Simulation summary

| compound | symmetry | case | functional | remark | result | measured |
|---|---|---|---|---|---|---|
| Ag2In2TeSe3 | C2 | F on Te's site | r2SCAN+rVV10 with HSE06 band edges | - | trap level Et − Ev (+1/0) 0.92 eV; trap depth Ec − Et (+1/0) 0.01 eV | - |
| BiAl2Se4 | P4/nnc | temp. 600 K | r2SCAN+rVV10 | - | lattice thermal conductivity along the a axis within a single 100 nm grain 0.84 W/mK; κL ∥ b (within one 100 nm grain) 0.84 W/mK; single-grain lattice thermal conductivity κl (c axis, 100 nm grain) 1.9 W/mK | - |
| La2Pd4GaAs3 | P-4m2 | - | r2SCAN meta-GGA | - | distance between the nearest palladium and arsenic atoms 2.47 Å; distance between the nearest palladium and gallium atoms 2.53 Å; distance between the nearest lanthanum and arsenic atoms 3.28 Å | - |
| Cs3TmY2Te6 | C2/m | - | r2SCAN+rVV10 | 4f levels left out | computed Eg 1.6 eV | - |
| GaSb–In0.0625Al0.4375Ga0.5Sb heterointerface on InAs(001) | - | - | HSE06 + spin-orbit coupling | - | barrier height for electrons going from the first layer to the second layer 0.322 eV; barrier height for holes going from the first layer to the second layer 0.163 eV; computed band gap Eg of the first layer 0.610 eV; computed band gap Eg of the second layer 1.095 eV | - |
| Pt2Sn3 | P6_3/mmc | - | r2SCAN meta-GGA | - | average frequency weighted by the Pt partial VDOS 96 cm^-1; average frequency weighted by the Sn partial VDOS 126 cm^-1 | - |
| CaNi5P3 | Cmcm | - | r2SCAN meta-GGA | - | absorptive part of the interband relative permittivity at 3 eV 8.3; absorptive part of the interband relative permittivity at 5 eV 6.4 | - |
| Sr2TiF6 | Cmcm | - | r2SCAN+U | - | crystal density 4.29 g cm⁻³ | - |
| Ba2Co3F10 | C2/m | - | HSE06 hybrid DFT | - | computed minimum direct band gap 4.99 eV | - |
| ordered Y3Ag2Al0.5Ga0.5 | C2/m | - | BEEF-vdW | - | N(E) within ~0.4 eV of EF 0.911 states/eV per atom | - |
| La3Pd2Ge3 | Cmcm | - | r2SCAN meta-GGA | - | Ge 4s orbital occupancy per atom 1.4; DOS-weighted average of E − EF over occupied Ge 4s states -8.28 eV; Ge 4p orbital occupancy per atom 3.0; DOS-weighted average of E − EF over occupied Ge 4p states -2.10 eV | - |
| Ba5Pt2O9 | P321 | O vacancy, site 6g at 0.18 0.49 0.47 | r2SCAN with HSE06 band edges | further charges may be stable | no. of unpaired electrons for defect charge +1 1; no. of unpaired electrons for defect charge 0 0.00 | - |
| MgScRhO4 | Imma | CB electrons | r2SCAN + spin-orbit coupling | - | S at carrier concentration 1e+18 cm⁻³ and T = 300 K -449 μV K⁻¹; S at carrier concentration 1e+19 cm⁻³ and T = 300 K -257 μV K⁻¹; S at carrier concentration 1e+20 cm⁻³ and T = 300 K -112 μV K⁻¹; S at carrier concentration 1e+21 cm⁻³ and T = 300 K -66 μV K⁻¹ | - |
| Zr8N5 | P-4m2 | - | DFT (PBEsol) | - | total magnetic moment per atom 0.0 μB per atom | - |
| C10H14MgN4O8 | P-1 | - | HSE06 hybrid DFT | - | computed minimum direct band gap 4.79 eV; computed fundamental gap including spin–orbit effects 4.77 eV | - |
| monoclinic ZrO2 | P21/c | C on O's site next to C on O's site | PBE0 | C_O–C_O(+6) may not be converged; a level of C_O–C_O may be missing | association energy ((C_{O}–C_{O})[+6] formed from C_{O}[+3] + C_{O}[+3], energy released on pairing) 2.21 eV | - |
| BaZnGe | P-6m2 | - | r2SCAN meta-GGA | - | electric field gradient (EFG) Vzz at barium nuclei -8.47 ×10²¹ V/m²; EFG asymmetry (Ba) 0.00; Ba quadrupolar coupling constant CQ (absolute value) 48.3 MHz; highest NQR transition frequency for Ba 24.2 MHz; electric field gradient (EFG) Vzz at zinc nuclei 10.7 ×10²¹ V/m²; EFG asymmetry (Zn) 0.00 | - |
| MoCrNiRh | Pmmm | - | r2SCAN meta-GGA | - | Mo atomic magnetic moment μ(Mo) -0.74 Bohr magnetons; Cr atomic magnetic moment μ(Cr) 2.20 Bohr magnetons; Ni atomic magnetic moment μ(Ni) -0.30 Bohr magnetons; Rh atomic magnetic moment μ(Rh) -0.10 Bohr magnetons | - |
| BeCdGe2P4 | I-4 | - | HSE06 hybrid DFT | - | high-frequency dielectric constant ε∞ 9.62; n 3.10; birefringence magnitude 0.051; reflectivity below the band gap 0.262; αel 28.2 Å³ per formula unit | - |
| KYb(NH2)4 | C2/c | - | r2SCAN meta-GGA | - | absolute value of the spin moment μS at the Yb site (SOC included) 0.82 Bohr magnetons; net spin moment with SOC 0.92 μB per formula unit | - |
| La2Pd4P3 | I-4m2 | - | r2SCAN meta-GGA | - | G-modulus 49.9 GPa; Young's modulus 132 GPa; Poisson's ratio 0.33; crystal density 7.77 g cm⁻³; bulk modulus 127 GPa; universal anisotropy index A^U 0.18 | - |
| Cr2P3TeO12 | Cc | - | r2SCAN+U | - | avg. Bader charge (Cr) 2.02 e; avg. Bader charge (P) 3.90 e; avg. Bader charge (Te) 1.89 e; avg. Bader charge (O) -1.47 e | - |
| tellurobismuthite (bismuth(III) telluride) | - | - | r2SCAN+rVV10 | - | energy above the convex hull 0.0 meV per atom; E_coh 2.79 eV per atom; crystal density 7.59 g cm⁻³; formation energy E_f calculated with spin–orbit coupling (SOC) -0.193 eV per atom | cohesive energy = 2.34 eV per atom (heats of formation), density = 7.857 g/cm³ (tellurobismuthite, calculated from X-ray cell), formation enthalpy = -0.1622 eV/atom (298 K) |
| Y6Ge3AsS2 | C2/m | - | r2SCAN meta-GGA | - | DOS-weighted average of E − EF over occupied As 4s states -10.49 eV; As 4p orbital occupancy per atom 3.9; DOS-weighted average of E − EF over occupied As 4p states -2.37 eV; S 3p orbital occupancy per atom 4.7; DOS-weighted average of E − EF over occupied S 3p states -4.28 eV | - |
| Cu2HgSiTe3Se | Cm | CB electrons | r2SCAN + spin-orbit coupling | The undoped crystal's own electrons and holes change the coefficient by 10 μV/K or more up to 10¹⁸ per cm³ at 300 K, up to 10¹⁹ at 600 K and up to 10¹⁹ at 900 K, and the second set's often at heavier doping and lower temperature too. Those values hang on the gap, and on giving electrons and holes the same relaxation time. r2SCAN usually makes a gap too narrow. HSE06 gives these bands a gap of 0.59 eV | largest ratio of power factor to scattering time at room temperature with a thermopower of at least 100 μV/K in magnitude 1.8 ×10¹⁰ W/(m K² s); largest ratio of power factor to scattering time at 600 K with a thermopower of at least 100 μV/K in magnitude 7.3 ×10¹⁰ W/(m K² s); largest ratio of power factor to scattering time at 900 K with a thermopower of at least 100 μV/K in magnitude 20 ×10¹⁰ W/(m K² s) | - |
| Ba2DyBiO6 | Fm-3m | under an applied pressure of 4 GPa | r2SCAN meta-GGA | - | total magnetic moment per atom 0.5 μB per atom | - |
| Ni7AlAs2 | I4/mmm | - | r2SCAN meta-GGA | - | atomic volume 12 Å^3/atom | - |
| TaAlB4 | P6/mmm | - | DFT (PBEsol) | - | G-modulus 182 GPa; Young's modulus 433 GPa | - |
| La2PtIn8 | P4/mmm | - | r2SCAN meta-GGA | - | La 5d orbital occupancy per atom 2.5; DOS-weighted average of E − EF over occupied La 5d states -2.34 eV; La 4f orbital occupancy per atom 0.2; DOS-weighted average of E − EF over occupied La 4f states -1.21 eV; Pt 5d orbital occupancy per atom 9.0; DOS-weighted average of E − EF over occupied Pt 5d states -3.75 eV | - |
| Sr2Pd3AgSb4 | P-4m2 | - | r2SCAN meta-GGA | - | absorptive part of the interband relative permittivity at 3 eV 9.3; absorptive part of the interband relative permittivity at 5 eV 7.5 | - |
| SrSiAs2 | I-42d | - | PET-MAD-S 1.6+D3(BJ) (machine-learned potential) | - | frequency of the lowest Γ-point optical mode (negative values denote imaginary frequencies) 64.75 cm^-1 | - |
| Sc2GaC | C2/c | - | r2SCAN meta-GGA | - | mean Bader basin volume V_Bader of Sc 10.9 Å³; mean Bader basin volume V_Bader of Ga 29.7 Å³; mean Bader basin volume V_Bader of C 17.4 Å³ | - |